{"formula": "MoSSe", "sg": "#187", "case": "free holes", "xc": "r2SCAN with spin–orbit coupling", "remark": "The undoped crystal's own electrons and holes change the coefficient by 10 μV/K or more up to 10¹⁸ per cm³ at 600 K and up to 10¹⁹ at 900 K, and the second set's often at heavier doping and lower temperature too. Those values hang on the gap, and on giving electrons and holes the same relaxation time. r2SCAN usually makes a gap too narrow. HSE06 gives these bands a gap of 0.97 eV", "Seebeck coefficient at 900 K (doping 1e+19 per cm³) [μV/K]": 357, "Seebeck coefficient at 900 K (doping 1e+20 per cm³) [μV/K]": 281, "Seebeck coefficient at 900 K (doping 1e+21 per cm³) [μV/K]": 124}